DFT results

When MgSnN2 [R3m] is calculated with r2SCAN, the wavenumber of the lowest-lying optical phonon at the Brillouin zone centre (negative if imaginary) is 127.6 cm-1, the κ_l,avg (300 K) is 62.41 W/m-K, the κ_ph(300 K) perpendicular to the c axis is 74.67 W/m-K and the isotopically pure lattice thermal conductivity κ_pure at 300 K, averaged over x, y and z is 73.97 W/m-K.
We ran PBEsol on famatinite Cu₃SbS₄ [I4̄2m] (+2% axial strain along [100] at fixed cross-section) and found that its wavenumber of the lowest-lying optical phonon at the Brillouin zone centre (negative if imaginary) is 76.20 cm-1.
When Ca3Ti5O12 [C2/c] is calculated with r2SCAN+U, the single-crystal elastic constant C46 is -1.8 GPa.
When KBiHgS₃ [P2₁/m] is calculated with HSE06, the calculated E_g^dir is 2.49 eV, the calculated band gap in the presence of spin-orbit coupling is 1.84 eV and the calculated direct band gap with SOC is 1.87 eV.
We ran r2SCAN on Sr₃Cu₄Zn₂ [C2/m] and found that its average Sr Bader charge is 1.26 e, its average Cu Bader charge is -0.72 e and its average Zn Bader charge is -0.45 e.
When CuNb₃O₈ [P2₁/c] is calculated with HSE06 with spin–orbit coupling, the Seebeck coefficient along the most conductive principal axis at 900 K without doping is -542 μV K⁻¹.
We ran r2SCAN on Ag₂Au₄Zn₃ [C2/m] and found that its unscreened Drude ħω_p is 7.53 eV, its unscreened plasma energy (minimum over polarisation directions) is 7.28 eV, its plasmonic figure of merit −ε′/ε″ at 633 nm is 2.2, its α_s (opaque sample) is 19 %, its daylight transmittance of a 10 nm film is 37 % and its bandwidth of hyperbolic dispersion is 0.00 eV.
When GeSn2Se2Te [Fmm2] is calculated with PBEsol, the calculated density is 6.287 g cm⁻³, the average nearest-neighbor distance is 2.848 Å, the lattice parameter a is 5.930 Å, the b is 17.85 Å, the lattice parameter c is 5.945 Å and the Ge-site bond length averaged over the 6 nearest neighbours is 2.919 Å.